{"compound": "Li2CeMnS4", "space_group": "Imma", "method": "r2SCAN", "volume [Å3/atom]": 19}
{"compound": "Nb2Pd", "space_group": "I4/mcm, No. 140", "system": "-2.4% biaxial strain in the (001) plane", "method": "WC", "volume [Å3/atom]": 17}
{"compound": "tetragonal yttrium fluorosulfide", "system": "S self-interstitial", "method": "r2SCAN with HSE06 band edges", "remark": "further charges may be stable", "transition level ε(4+/3+) measured from the VBM [eV]": 0.05, "transition level ε(4+/3+) measured down from the CBM [eV]": 2.23, "transition level ε(3+/2+) measured from the VBM [eV]": 0.26, "transition level ε(3+/2+) measured down from the CBM [eV]": 2.02, "transition level ε(2+/1+) measured from the VBM [eV]": 0.59, "transition level ε(2+/1+) measured down from the CBM [eV]": 1.69}
{"compound": "spinel tin nitride", "space_group": "Fd-3m, No. 227", "system": "(1 0 0) surface plane", "method": "r2SCAN", "E_surf [J m⁻²]": 1.9}